DFT results

Task: estimate the DFT (r2SCAN) result for BaSiI (space group No. 25).
Answer: V/N 41.9 A^3/atom

Task: estimate the r2SCAN+rVV10 result for Bi2Sn2Te5 (space group No. 164).
Answer: bulk resistivity times mean free path along the axis where the product is largest 987 ×10⁻¹⁶ Ω m²

Task: estimate the DFT (r2SCAN) result for the (001) surface of WSb2O6 (space group P-1) (ending in 4 O over 4 Sb, from the bulk band edges).
Answer: E_vac − E_CBM 5.42 eV

Q: What does DFT (r2SCAN) give for Mg2Hg2Se3Te (space group No. 160) (in the unit cell of Cd2Hg2Se3Te)?
A: The calculated band gap is 0.33 eV.

Task: estimate the DFT-PBEsol result for Cu4In3Bi (space group C2/c).
Answer: near-Fermi-level density of states (DOS, window half-width ≈ 0.4 eV) 0.358 states/eV per atom and maximum zone-centre vibrational frequency of the computational cell 232.1 1/cm

Task: estimate the hybrid DFT (HSE06) result for CuHg2InSe4 (space group Cm).
Answer: formation enthalpy -0.43 eV atom⁻¹

Q: What does DFT (r2SCAN) give for quadruple perovskite LaCu3Ru4O12?
A: The average partial charge on lanthanum by Bader partitioning is 2.13 e, the average partial charge on copper by Bader partitioning is 1.20 e, the average partial charge on ruthenium by Bader partitioning is 1.74 e and the average partial charge on oxygen by Bader partitioning is -1.06 e.

Q: What does r2SCAN + spin-orbit coupling give for holes in the valence band of Mg6HfS8 (space group No. 225)?
A: The Seebeck coefficient at 300 K and a carrier concentration of 1e+18 cm⁻³ is 621 μV K⁻¹, the Seebeck coefficient at 300 K and a carrier concentration of 1e+19 cm⁻³ is 424 μV K⁻¹, the Seebeck coefficient at 300 K and a carrier concentration of 1e+20 cm⁻³ is 232 μV K⁻¹ and the Seebeck coefficient at 300 K and a carrier concentration of 1e+21 cm⁻³ is 87 μV K⁻¹.

Q: What does DFT (r2SCAN) give for TlBrF (space group No. 127)?
A: The formation enthalpy is -1.36 eV atom⁻¹.

Task: estimate the r2SCAN+rVV10 result for cubic InSb(111)A deposited on high-temperature hexagonal BaAl2O4(0001).
Answer: W_sep 0.87 J/m², shortest interatomic distance across the interface 2.21 Å and interface dipole 2.10 eV

Task: estimate the r2SCAN+rVV10 result for amorphous Bi50Pb36Zr14 oxide (remark: a learned potential made the glass; the cells have voids; this method failed its lab check; its conductivities tend to be low).
Answer: κ_AF at 600 K 0.457 W/(m K)

Task: estimate the hybrid DFT (HSE06) result for Sc2MnAuC (space group No. 123) (at 4 GPa) (remark: not the ground state; without LO-TO splitting).
Answer: highest phonon wavenumber at q = 0 (without LO–TO splitting) 674 1/cm

Task: estimate the r2SCAN+rVV10 result for platinum(IV) sulfide (space group No. 166).
Answer: formation enthalpy -0.41 eV atom⁻¹
Experimentally, PtS2 (P-3m1) has a formation enthalpy of -26.64 kcal/mol (298 K).

Q: What does r2SCAN+rVV10 give for C13H16FN5O2S2 (space group No. 2)?
A: The V_zz(F) is 27.4 ×10²¹ V/m² and the quadrupole asymmetry parameter for fluorine is 0.22.

Task: estimate the DFT (r2SCAN) result for CaY3Ag4 (space group P4/mmm).
Answer: n(Y 4d) per atom summed over filled states 2.2, DOS-weighted average of E − E_F over occupied Y 4d states -1.86 eV, n(Ag 4d) per atom summed over filled states 9.8 and DOS-weighted average of E − E_F over occupied Ag 4d states -5.15 eV

Task: estimate the r2SCAN+rVV10 result for Ba3Pb2Cl10 (space group No. 166).
Answer: ab-plane effective electron mass 0.86 m₀